Compound  Space group  System  Method  Remark  Result
NiGeS  Pca21  -  DFT-HSE06  -  computed direct gap Eg^dir 0.58 eV; computed band gap including spin-orbit coupling 0.37 eV; computed minimum direct band gap with spin-orbit coupling 0.56 eV
K2ZrAs2O6  P-3m1  -  DFT-r2SCAN  -  magnitude of CQ(Zr) 13.5 MHz; highest NQR transition frequency for Zr 4.06 MHz; electric field gradient Vzz at As -25.8 ×10²¹ V/m²; electric field gradient asymmetry η at the arsenic nucleus 0.00; magnitude of CQ(As) 194 MHz; highest NQR transition frequency for As 97.1 MHz
ordered CdTe0.2Se0.8  P3m1, no. 156  -  DFT-r2SCAN  -  bulk elastic modulus 48 GPa
GeV2O6  P-1, no. 2  -  r²SCAN+U  the magnetic order is undecided  net magnetization 0.22 μB/atom
AlAsO4 (0001) on top of Hf2N2S (0001)  -  -  r²SCAN+rVV10  -  W_sep 1.32 J m⁻²; minimum distance across the interface d_min 1.84 Å; interface dipole 0.534 eV
IrSr4O6  R-3c, no. 167  -  DFT-r2SCAN  -  electron effective mass in the ab plane 4.1 m0; electron effective mass along c 10 m0
YAlCl6  C2  -1% biaxial strain in the (001) plane  rev-vdW-DF2  -  total energy per atom referenced to zero strain 1.391 meV/atom; mean in-plane normal stress in the tension-positive convention -0.622 GPa
SnNbTi  Cmcm, no. 63  -  DFT-r2SCAN  -  titanium 3d density of states at the Fermi energy per eV per titanium atom 0.82; niobium 4d density of states at the Fermi energy per eV per niobium atom 0.48; tin 5s density of states at the Fermi energy per eV per tin atom 0.007; tin 5p density of states at the Fermi energy per eV per tin atom 0.10
RuScCa2O6 (010) surface  P21/c, no. 14  top layer O, then O and Ca, from the bulk band edges  DFT-HSE06  -  surface ionisation energy 6.88 eV
Ta2Hf2C3  C2/m, no. 12  -  DFT-r2SCAN  -  net magnetization 0.00 μB/atom
In2Pt8Sb  P4/mmm, no. 123  -  DFT-r2SCAN  -  electric field gradient Vzz at In -0.38 ×10²¹ V/m²; electric field gradient asymmetry η at the indium nucleus 0.00; magnitude of CQ(In) 7.18 MHz; highest NQR transition frequency for In 1.20 MHz
RuAgLiBr6  P-31c, no. 163  -  r²SCAN+rVV10  -  (ρλ)_max (worst transport axis) 268 ×10⁻¹⁶ Ω m²